DFT results

compound, space group, system, method, remark, result, lab value
Cu5Zn2Al (100), "I4/mmm, tetragonal", 3.7-Å-thick slab, LDA, doubtful, E_vac − EF 4.3 eV, -
TiRuIrIn, "F-43m, cubic", -, r²SCAN + spin-orbit coupling, "The undoped crystal's own electrons and holes change the coefficient by 10 μV/K or more up to 10²⁰ per cm³ at 300 K, up to 10²⁰ at 600 K and up to 10²⁰ at 900 K, and the second set's often at heavier doping and lower temperature too. Those values, of which some even have their sign reversed, hang on the overlap, and on giving electrons and holes the same relaxation time. HSE06 gives these bands a gap of 0.26 eV", intrinsic conductivity per unit relaxation time (σ/τ) at T = 300 K 16 ×10¹⁸ per Ω m s; intrinsic conductivity per unit relaxation time (σ/τ) at T = 600 K 24 ×10¹⁸ per Ω m s; intrinsic conductivity per unit relaxation time (σ/τ) at T = 900 K 33 ×10¹⁸ per Ω m s, -
MgCd4O5, "I4/m, tetragonal", hole carriers, HSE06 + spin-orbit coupling, -, thermoelectric power at 300 K and a carrier density of 1e+18 cm⁻³ 721 μV K⁻¹; thermoelectric power at 300 K and a carrier density of 1e+19 cm⁻³ 523 μV K⁻¹; thermoelectric power at 300 K and a carrier density of 1e+20 cm⁻³ 327 μV K⁻¹; thermoelectric power at 300 K and a carrier density of 1e+21 cm⁻³ 150 μV K⁻¹, -
NiAgSn6, "R-3, rhombohedral", -, r2SCAN, -, electric field gradient Vzz at Sn -15.8 ×10²¹ V/m²; EFG asymmetry (Sn) 0.31, -
Ca4Ni3C5, "C2/m, monoclinic", -, HSE06 + spin-orbit coupling, -, lowest principal conductivity over scattering time at 300 K without doping 18 ×10¹⁸ per Ω m s; lowest principal conductivity over scattering time at 600 K without doping 18 ×10¹⁸ per Ω m s; lowest principal conductivity over scattering time at 900 K without doping 19 ×10¹⁸ per Ω m s, -
HfIr3Al2, P4/mmm, -, r2SCAN, -, minimum iridium–aluminum bond distance d_min 2.59 Å; minimum hafnium–iridium bond distance d_min 2.85 Å, -
SmCrTeO6, "P-31c, trigonal", -, r²SCAN+U, -, upper limit of the phonon spectrum 741 cm-1; average phonon frequency 390 cm-1; Debye temperature from the mean phonon frequency 749 K; maximum phonon gap 68 cm-1; E_ZPE 72.6 meV atom⁻¹; constant-volume specific heat capacity at 298 K 0.385 J/(g K), -
Rb4PtSi2O7, P-1, -, r2SCAN, -, energy above hull (E_hull) 2 meV atom⁻¹; cohesive energy 4.92 eV per atom; D_calc 4.41 g/cm^3; formation energy per atom including spin-orbit coupling -2.213 eV per atom, -
MgZn3O4, "P-43m, cubic", -, HSE06, -, lowest optical phonon frequency at Γ (imaginary shown as negative) 142.5 cm-1, -
Fm-3m ErAs(100) on Cmc21 Cs2S3(110), -, -, r²SCAN+rVV10, this method failed a lab check: work of separation, work of separation W_sep 0.375 J m⁻², -
Sr3Au2Sn3Pb, "P1, triclinic", "ordering with Cm symmetry, 33% of pairs unlike", PET-OMAD-S (machine-learned potential), -, volume per atom 28 Å³/atom, -
PbFeBrCl4, "P-1, triclinic", -, r²SCAN+U+rVV10, -, magnitude of CQ(Br) 146 MHz; highest Br NQR frequency 74.8 MHz, -
La3SeS2, "Immm, orthorhombic", -, r²SCAN+rVV10, -, absorption cross section per unit volume of a small sphere in water from 400 to 700 nm 44 μm²/μm³; absorption cross section per unit volume of a small sphere in water from 700 to 1350 nm 13 μm²/μm³, -
LaCoSeO6, P312, "(11-22) surface, ending in O over 2 O", r²SCAN+U, -, surface energy σ 1.1 J m⁻², -
CsCuO, Cmcm, (100) surface, r²SCAN+U, -, surface energy σ 0.2 J m⁻², -
FeCrTeO6, "P42nm, tetragonal", -, HSE06, -, calculated electronic band gap 2.9 eV, -
TaMnPd6, "P4/mmm, tetragonal", at a pressure of 15 GPa, HSE06, -, magnetic moment 0.6 Bohr magnetons per atom, -
K2TeSe3, Cc, -, vdW-DF3-opt2, -, calculated smallest direct gap 1.899 eV, -
SrCaO4, "C2, monoclinic", -, PBEsol, without LO-TO splitting, top zone-centre optical mode 885 cm-1, -
RbCeCdTe3, "Cmcm, orthorhombic", -, r²SCAN+rVV10, -, magnetic moment 0.0 Bohr magnetons per atom, -
β-CaAlF5, -, conduction electrons, r²SCAN + spin-orbit coupling, -, thermoelectric power at 600 K and a carrier density of 1e+18 cm⁻³ -511 μV K⁻¹; thermoelectric power at 600 K and a carrier density of 1e+19 cm⁻³ -314 μV K⁻¹; thermoelectric power at 600 K and a carrier density of 1e+20 cm⁻³ -137 μV K⁻¹, -
LaZn2GaAl, "Imm2, orthorhombic", +0.5% biaxial strain parallel to (001), MACE-MPA-0 (machine-learned potential), -, energy relative to the unstrained structure 0.301 meV atom⁻¹; average in-plane stress (tensile positive) 0.479 GPa, -
Al8C2S7O, "Cm, monoclinic", +0.75% biaxial strain parallel to (010), MS-PBEl, -, me* 0.35 m_0, -
Ba3Mn2O8, R-3m, -, Boltzmann equation in r²SCAN, -, "relative coherence contribution to the lattice thermal conductivity at 300 K (BTE, r2SCAN) 31.10 %; mean ratio of phonon line width to phonon frequency at 300 K (DFT-BTE, r2SCAN) 7.39 %", -
Y5ZnSi2, "I4/mcm, tetragonal", -, r2SCAN, -, imaginary part of the dielectric constant due to interband transitions at 3 eV 8.3; imaginary part of the dielectric constant due to interband transitions at 5 eV 7.9, -
La3Ag4Ga4, "Immm, orthorhombic", -, r2SCAN, -, hyperbolic window width 0.00 eV; avg. Im ε_inter for λ from 800 to 2500 nm 34, -
TiV2C2, "Immm, orthorhombic", -, r2SCAN, -, avg. Im ε_inter for λ from 800 to 2500 nm 30, -
Ti3SnO8, "Cmmm, orthorhombic", "V_Ti^0 center, titanium chemical potential at its upper limit", r2SCAN, -, ΔEf 14.2 eV, -
V6Ga2C, "I4/mmm, tetragonal", -, r2SCAN, -, D_calc 6.59 g/cm^3, -
Sc2Te3, "Fddd, orthorhombic", hole carriers, HSE06 + spin-orbit coupling, -, maximum S²σ/τ at 300 K 3.7 ×10¹⁰ W/(m K² s); maximum S²σ/τ at 600 K 9.7 ×10¹⁰ W/(m K² s); maximum S²σ/τ at 900 K 17 ×10¹⁰ W/(m K² s), -
Ti8CN2, "C2/m, monoclinic", -, r2SCAN, -, shear modulus 89 GPa; Young's modulus E 227 GPa, -
Ti3SiC2, P63/mmc, -, r2SCAN, -, calculated electronic band gap 0.0 eV, "band gap = 0 eV (a metal, no gap)"